DFT results

Crystal & Functional & Remark & Result \\
\hline
Fe3Si on Si(001), with segregated Se & r2SCAN with HSE06 band edges & this method failed its lab check & n-SBH 0.57 eV; p-SBH 0.55 eV \\
a-SiO$_{1.71}$N$_{0.19}$ on top of 4H-SiC & r2SCAN with hybrid band edges & a learned potential made the glass; this method failed a lab check: barrier for electrons & ΔE$_{c}$ (SiO1.71N0.19 relative to 4H-SiC) 3.139 eV \\
P42/mnm V8N(100) on R3m GeTe(11-20) & r2SCAN+rVV10 with HSE06 band edges & this method failed a lab check: a barrier's change between two metals on one substrate & n-SBH 0.523 eV \\
FeSn/AlN (000$\bar{1}$) Schottky contact & r2SCAN with HSE06 band edges & this method failed its lab check & n-SBH 3.27 eV; p-SBH 2.34 eV \\
monolayer WSe2 on In(101) & r2SCAN+rVV10 with HSE06 band edges & this method failed a lab check: a barrier's change between two contacts, against spectra & n-SBH 0.485 eV; p-SBH 1.26 eV \\
hexagonal Ru (0001)/rhombohedral Sr$_{3}$P$_{2}$O$_{8}$ (0001) & r2SCAN+rVV10 with HSE06 band edges & this method failed a lab check: a barrier's change between two metals on one substrate & n-SBH 4.48 eV; p-SBH 3.06 eV \\
cubic TaIr$_{3}$ (100)/cubic SrO (100) & r2SCAN+rVV10 with HSE06 band edges & this method failed a lab check: a barrier's change between two metals on one substrate & n-SBH 0.04 eV; p-SBH 4.73 eV \\
rhombohedral PdCoO$_{2}$ (0001)/hexagonal WSe$_{2}$ (0001) & r2SCAN+rVV10 with HSE06 band edges & this method failed a lab check: a barrier's change between two metals on one substrate & n-SBH 0.52 eV; p-SBH 0.90 eV \\
film of Rh (001) on NaTaO$_{3}$ (001) & r2SCAN+rVV10 with HSE06 band edges & - & n-SBH 0.886 eV \\
Au$_{2}$Bi/SiGe (001) Schottky contact & r2SCAN with HSE06 band edges & this method failed its lab check & n-SBH 0.77 eV \\
R-3m PtCoO2(11-20) on P63mc BeO(11-20) & r2SCAN+rVV10 with HSE06 band edges & this method failed a lab check: a barrier's change between two metals on one substrate & n-SBH 5.80 eV; p-SBH 3.80 eV \\
monolayer MoSi2N4 on PdBi2 & r2SCAN+rVV10 with HSE06 band edges & this method failed a lab check: a barrier's change between two contacts, against spectra & n-SBH 0.15 eV; p-SBH 2.227 eV \\
film of Cu (001) on PbF$_{2}$ (110) & r2SCAN+rVV10 with HSE06 band edges & - & n-SBH 2.38 eV \\
Ti (0001) contact to monolayer SnSe & r2SCAN+rVV10 with HSE06 band edges & the sheet didn't stay whole; this method failed a lab check: a barrier's change between two contacts, against spectra & n-SBH 0.862 eV; p-SBH 0.684 eV \\